First-principles data

We ran r²SCAN on MgRhAl4 [Pmma, orthorhombic] and found that its E_form is -0.46 eV atom⁻¹.

When the (011) Ba3Si4P6 surface [P21/m, monoclinic] (terminated by 2 Ba, with Si beneath) is calculated with r²SCAN, the surface energy γ is 0.61 J/m².

When SrNb2O4 [Pbcm, orthorhombic] is calculated with r²SCAN, the V_zz at the Sr nucleus is -14.4 ×10²¹ V/m², the Sr quadrupolar asymmetry parameter η_Q is 0.43, the size of the Sr NMR quadrupolar coupling C_Q is 106 MHz and the highest Sr NQR frequency is 17.4 MHz.

When hole-type charge carriers in In2TeSe2 [C2/m, monoclinic] is calculated with HSE06 with spin–orbit coupling, the thermoelectric power at 300 K and a carrier density of 1e+18 cm⁻³ is 531 μV K⁻¹, the thermoelectric power at 300 K and a carrier density of 1e+19 cm⁻³ is 333 μV K⁻¹ and the thermoelectric power at 300 K and a carrier density of 1e+20 cm⁻³ is 136 μV K⁻¹.

When a Pb/InAs(110) Schottky contact is calculated with r²SCAN, the interface energy E_int is 0.504 J/m².

When the (201) Nb2CoB2 surface [P4/mbm, tetragonal] is calculated with r²SCAN, the surface energy γ is 2.94 J/m².

We ran GGA-PBEsol on MgBi4O8 [P-1] (-1% biaxial strain in the (001) plane) and found that its softest optical mode frequency at q = 0 (negative if unstable) is 52.83 cm-1.

We ran HSE03 on InGa3S6 [P1] and found that its optical absorption threshold at 10 per micron is 3.832 eV, its optical reflectivity at a wavelength of 589 nm is 18.52 %, its refractive index at 589 nm is 2.511, its extinction coefficient κ (λ = 589 nm) is 0.000, its refractive index at 193 nm is 2.629 and its extinction coefficient κ (λ = 193 nm) is 1.646.

We ran r²SCAN on Lu2CoGa3 [P-3m1] and found that its DOS(E_F) is 0.28 per eV per atom.

We ran r²SCAN on CeCo9Ge4 [I4/mcm, tetragonal] and found that its E_form is -0.19 eV atom⁻¹.

When Ca2Ag2SeTeF2 [P4mm, tetragonal] is calculated with GGA-PBEsol, the bulk elastic modulus is 64 GPa.

When C15H14O4S [P-1, triclinic] is calculated with r2SCAN+rVV10, the E_hull is 228 meV atom⁻¹, the cohesive energy per atom is 4.99 eV atom⁻¹ and the theoretical density is 1.51 g/cc.